Ti6AlSb2 (P-62m) | DFT (r2SCAN) | energy above hull: 45 meV/atom | cohesive energy: 4.55 eV/atom | states at Fermi level: 0.35 per eV per atom | unenhanced Sommerfeld coefficient: 7.38 mJ/(mol K²) | density: 5.61 g/cm³ | formation energy with spin-orbit coupling: -0.464 eV/atom
Co6Ge2C (P4/mmm) | DFT (r2SCAN) | energy above hull: 173 meV/atom | cohesive energy: 4.73 eV/atom | states at Fermi level: 0.45 per eV per atom | unenhanced Sommerfeld coefficient: 9.54 mJ/(mol K²) | density: 8.68 g/cm³
ScFePd4Ga2 (P4/mmm) | DFT (r2SCAN) | energy above hull: 74 meV/atom | cohesive energy: 4.47 eV/atom | states at Fermi level: 0.52 per eV per atom | unenhanced Sommerfeld coefficient: 9.84 mJ/(mol K²) | density: 9.21 g/cm³
Cu6TiNbSe8 (P-42m) | DFT (r2SCAN) | energy above hull: 2 meV/atom | cohesive energy: 4.04 eV/atom | states at Fermi level: 0.65 per eV per atom | unenhanced Sommerfeld coefficient: 24.6 mJ/(mol K²) | density: 5.30 g/cm³
Mn3Ir (Pmmn) | DFT (r2SCAN) | energy above hull: 21 meV/atom | cohesive energy: 4.55 eV/atom | states at Fermi level: 0.55 per eV per atom | unenhanced Sommerfeld coefficient: 5.16 mJ/(mol K²) | density: 10.45 g/cm³ | formation energy with spin-orbit coupling: -0.339 eV/atom; vs experimental value: Mn3Ir (L12 (AuCu3 type), Pm-3m): density 11070 kg/m³
NbPd4Cu5 (P-1) | DFT (r2SCAN) | energy above hull: 69 meV/atom | cohesive energy: 4.38 eV/atom | states at Fermi level: 0.46 per eV per atom | unenhanced Sommerfeld coefficient: 10.9 mJ/(mol K²) | density: 10.25 g/cm³
Mg2MoPd9 (P4/mmm) | DFT (r2SCAN) | energy above hull: 12 meV/atom | cohesive energy: 4.17 eV/atom | states at Fermi level: 0.64 per eV per atom | unenhanced Sommerfeld coefficient: 18.1 mJ/(mol K²) | density: 10.12 g/cm³
Zr6Sb2P (P-62m) | DFT (r2SCAN) | energy above hull: 1 meV/atom | cohesive energy: 5.64 eV/atom | states at Fermi level: 0.88 per eV per atom | unenhanced Sommerfeld coefficient: 18.63 mJ/(mol K²) | density: 7.12 g/cm³ | formation energy with spin-orbit coupling: -0.907 eV/atom
Fe3IrP8 (P2/m) | DFT (r2SCAN) | energy above hull: 62 meV/atom | cohesive energy: 4.50 eV/atom | states at Fermi level: 0.14 per eV per atom | unenhanced Sommerfeld coefficient: 4.0 mJ/(mol K²) | density: 6.34 g/cm³ | formation energy with spin-orbit coupling: -0.476 eV/atom
Ca3Cu2In3 (C2/m) | DFT (r2SCAN) | energy above hull: 56 meV/atom | cohesive energy: 3.04 eV/atom | states at Fermi level: 0.49 per eV per atom | unenhanced Sommerfeld coefficient: 9.28 mJ/(mol K²) | density: 5.01 g/cm³
Sc4GaSiC2 (P-6m2) | DFT (r2SCAN) | energy above hull: 94 meV/atom | cohesive energy: 5.48 eV/atom | states at Fermi level: 0.28 per eV per atom | unenhanced Sommerfeld coefficient: 5.28 mJ/(mol K²) | density: 3.72 g/cm³
TiNbMn (I4mm) | DFT (r2SCAN) | energy above hull: 68 meV/atom | cohesive energy: 4.80 eV/atom | states at Fermi level: 0.94 per eV per atom | unenhanced Sommerfeld coefficient: 6.66 mJ/(mol K²) | density: 7.28 g/cm³
Au5Bi6 (C2/m) | r2SCAN+rVV10 | energy above hull: 50 meV/atom | cohesive energy: 3.08 eV/atom | states at Fermi level: 0.39 per eV per atom | unenhanced Sommerfeld coefficient: 10.0 mJ/(mol K²) | density: 13.45 g/cm³ | formation energy with spin-orbit coupling: 0.085 eV/atom
HfTa4Mn5 (P4/mmm) | DFT (r2SCAN) | energy above hull: 38 meV/atom | cohesive energy: 5.53 eV/atom | states at Fermi level: 0.40 per eV per atom | unenhanced Sommerfeld coefficient: 9.4 mJ/(mol K²) | density: 13.61 g/cm³ | formation energy with spin-orbit coupling: -0.113 eV/atom
Hf2VFe5B2 (P4/mbm) | DFT (r2SCAN) | energy above hull: 182 meV/atom | cohesive energy: 5.59 eV/atom | states at Fermi level: 0.36 per eV per atom | unenhanced Sommerfeld coefficient: 8.6 mJ/(mol K²) | density: 10.55 g/cm³ | formation energy with spin-orbit coupling: -0.283 eV/atom
KCr3F9 (Amm2) | r2SCAN+U | energy above hull: 13 meV/atom | states at Fermi level: 0.10 per eV per atom | unenhanced Sommerfeld coefficient: 3.1 mJ/(mol K²) | density: 3.25 g/cm³
AgGa (Pnma) | DFT (r2SCAN) | energy above hull: 27 meV/atom | cohesive energy: 2.84 eV/atom | states at Fermi level: 0.23 per eV per atom | unenhanced Sommerfeld coefficient: 1.08 mJ/(mol K²) | density: 8.45 g/cm³
Ca2Au4Ga3Ge (P-4m2) | DFT (r2SCAN) | energy above hull: 26 meV/atom | cohesive energy: 3.58 eV/atom | states at Fermi level: 0.37 per eV per atom | unenhanced Sommerfeld coefficient: 8.7 mJ/(mol K²) | density: 9.37 g/cm³ | formation energy with spin-orbit coupling: -0.580 eV/atom
YNbFe10 (Pmmm) | DFT (r2SCAN) | energy above hull: 120 meV/atom | cohesive energy: 4.66 eV/atom | states at Fermi level: 0.60 per eV per atom | unenhanced Sommerfeld coefficient: 17.0 mJ/(mol K²) | density: 7.30 g/cm³
NdPdAs (P63/mmc) | DFT (r2SCAN) | energy above hull: 0.0 meV/atom | states at Fermi level: 0.28 per eV per atom | unenhanced Sommerfeld coefficient: 1.95 mJ/(mol K²) | density: 8.39 g/cm³
Sr3Ga2SbO9 (P-3m1) | DFT (r2SCAN) | energy above hull: 59 meV/atom | cohesive energy: 4.98 eV/atom | states at Fermi level: 0.22 per eV per atom | unenhanced Sommerfeld coefficient: 7.8 mJ/(mol K²) | density: 6.09 g/cm³ | formation energy with spin-orbit coupling: -2.370 eV/atom
MgCoSn (Pnma) | DFT (r2SCAN) | energy above hull: 87 meV/atom | cohesive energy: 3.28 eV/atom | states at Fermi level: 0.28 per eV per atom | unenhanced Sommerfeld coefficient: 2.01 mJ/(mol K²) | density: 6.00 g/cm³ | formation energy with spin-orbit coupling: -0.044 eV/atom
Mg5Pd6P (Cmmm) | DFT (r2SCAN) | energy above hull: 64 meV/atom | cohesive energy: 3.69 eV/atom | states at Fermi level: 0.37 per eV per atom | unenhanced Sommerfeld coefficient: 10.4 mJ/(mol K²) | density: 7.13 g/cm³
La3Pd2Zn4 (C2/m) | DFT (r2SCAN) | energy above hull: 24 meV/atom | cohesive energy: 3.47 eV/atom | states at Fermi level: 0.68 per eV per atom | unenhanced Sommerfeld coefficient: 14.49 mJ/(mol K²) | density: 7.29 g/cm³